## SrNb2O4 (space group Pbcm)
r2SCAN results
isochoric heat capacity (50 K): 14.0 J/(mol K)
isochoric heat capacity (100 K): 44.1 J/(mol K)
isochoric heat capacity (200 K): 101.5 J/(mol K)
isochoric heat capacity (298 K): 133.0 J/(mol K)
isochoric heat capacity (600 K): 162.4 J/(mol K)
isochoric heat capacity (1000 K): 170.1 J/(mol K)

## Pd2Si3 (space group P6_3/mmc)
PBEsol+DMFT results
electronic heat capacity coefficient γ: 3.170 mJ/(mol K²)

## EuY3 (space group Imm2)
r2SCAN results
energy above hull: 26 meV/atom
cohesive energy: 3.61 eV/atom
states at Fermi level: 0.66 per eV per atom
unenhanced Sommerfeld coefficient: 6.20 mJ/(mol K²)
density: 4.98 g/cm³

## Ba2SnBiSb (space group Pmmn)
r2SCAN+rVV10 results
energy above hull: 46 meV/atom
cohesive energy: 3.56 eV/atom
states at Fermi level: 0.40 per eV per atom
unenhanced Sommerfeld coefficient: 4.70 mJ/(mol K²)
density: 6.55 g/cm³
formation energy with spin-orbit coupling: -0.919 eV/atom

## Ba3MnTa2O9 (space group P-3m1)
r2SCAN+U results
isochoric heat capacity (50 K): 70 J/(mol K)
isochoric heat capacity (100 K): 164 J/(mol K)
isochoric heat capacity (200 K): 261 J/(mol K)
isochoric heat capacity (298 K): 308 J/(mol K)
isochoric heat capacity (600 K): 354 J/(mol K)
isochoric heat capacity (1000 K): 366 J/(mol K)

## C14 HfFe2 (space group P6_3/mmc), (10-10) surface, film 8.4 angstroms in thickness
PBEsol+DMFT results
electronic heat capacity coefficient γ: 56.28 mJ/(mol K²)

## stillwellite-type SrBPO5
r2SCAN results
vibrational entropy (50 K): 9.6 J/(mol K)
vibrational entropy (100 K): 33.6 J/(mol K)
vibrational entropy (200 K): 82.4 J/(mol K)
vibrational entropy (298 K): 124.8 J/(mol K)
vibrational entropy (600 K): 227.2 J/(mol K)
vibrational entropy (1000 K): 318.4 J/(mol K)

## La2NiGa10 (space group I4/mmm), +2% biaxial strain in the (100) plane
PBEsol+DMFT results
remark: doubtful: the k-mesh, or the interpolation on it, may be too coarse
electronic heat capacity coefficient γ: 8.11 mJ/(mol K²)

## NbRhIrCu (space group F-43m)
r2SCAN results
energy above hull: 54 meV/atom
cohesive energy: 6.12 eV/atom
states at Fermi level: 0.18 per eV per atom
unenhanced Sommerfeld coefficient: 1.68 mJ/(mol K²)
density: 13.03 g/cm³
formation energy with spin-orbit coupling: -0.397 eV/atom

## Er6Ni2Sn (space group Immm)
r2SCAN results
remark: 4f levels left out
energy above hull: 32 meV/atom
states at Fermi level: 0.77 per eV per atom
unenhanced Sommerfeld coefficient: 16.38 mJ/(mol K²)
density: 9.38 g/cm³
formation energy with spin-orbit coupling: -0.453 eV/atom

## In3Se4 (space group R-3m)
r2SCAN+rVV10 results
energy above hull: 11 meV/atom
cohesive energy: 3.34 eV/atom
states at Fermi level: 0.14 per eV per atom
unenhanced Sommerfeld coefficient: 2.31 mJ/(mol K²)
density: 6.22 g/cm³

## Li2IrPtCd2In2 (space group P-4m2)
r2SCAN results
energy above hull: 7 meV/atom
cohesive energy: 3.30 eV/atom
states at Fermi level: 0.32 per eV per atom
unenhanced Sommerfeld coefficient: 5.92 mJ/(mol K²)
density: 10.42 g/cm³
formation energy with spin-orbit coupling: -0.420 eV/atom